First-principles data

Task: estimate the PBEsol result for trigonal KSc24B12Sb6N15 (space group P-31m, trigonal).
Answer: total spin moment 0.00 μB/formula unit

Q: What does r2SCAN+rVV10 give for monoclinic InBS3 (space group Cm, monoclinic)?
A: The total magnetic moment is 0.00 μB per formula unit.

Q: What does r2SCAN+rVV10 give for PdHf2Te4 (space group P3m1)?
A: The magnetic moment is 0.00 μB/formula unit.

Task: estimate the r2SCAN+U result for monoclinic Li3Ni2RuO6 (lithium nickel ruthenium oxide) (space group C2/m, monoclinic).
Answer: total magnetic moment 0.00 μB/formula unit